Calculations on KCaV3O9 (space group P-6c2) with r2SCAN yield a total magnetic moment of 0.00 μB per formula unit. Calculations on Y4NiGe8 (space group Pmm2) with r2SCAN yield a magnetic moment of 0.00 μB per formula unit. Calculations on Mn₃SnGe₂ (space group #191) with HSE03 (remark: other calculations of this phase find no net moment) yield a total spin moment per formula unit of 8.40 μB. With HSE06, we obtain for Hg₂Ta₂O₇ pyrochlore a total spin moment per formula unit of 0.00 μB. Calculations on IrCo₃ (space group #187) with r2SCAN yield a magnetic moment of 0.00 μB/formula unit. Calculations on KV₂F₆ (space group #123) with PBEsol (remark: the magnetic order is undecided) yield a total magnetic moment per formula unit of 0.00 μB. With r2SCAN, we obtain for FeGa₂Al (space group #65) a magnetic moment of 0.00 μB per formula unit. With r2SCAN, we obtain for Cs₂CuAgH₄ (space group #5) a net magnetic moment of 0.00 μB per formula unit. With r2SCAN, we obtain for Rb₂CaHfO₄ (space group #13) a net magnetic moment of 0.00 μB/formula unit. With r2SCAN+rVV10, we obtain for KHgSb (space group P-6m2) a magnetic moment of 0.00 μB per formula unit. With r2SCAN+rVV10, we obtain for Ce2Y4Zr3O14Cl2F2 (space group P-3m1) a total magnetic moment per formula unit of 0.00 μB. With PBE, we obtain for MgBeB₂C (space group #62) a total magnetic moment of 0.00 μB per formula unit. Calculations on Ba₂ScAu₃Sb₄ (space group #115) with r2SCAN+rVV10 yield a magnetic moment of 0.00 μB/formula unit. With r2SCAN, we obtain for NdYSc2O6 (space group I-4m2) (remark: 4f moments left out) a total spin moment per formula unit of 0.00 μB. Calculations on VMnGa₈ (space group #221) with r2SCAN yield a total spin moment of 0.00 μB/formula unit. With r2SCAN, we obtain for RuCo₃Ni₃ (space group #160) (remark: another spin order may be lower) a total spin moment per formula unit of 8.45 μB.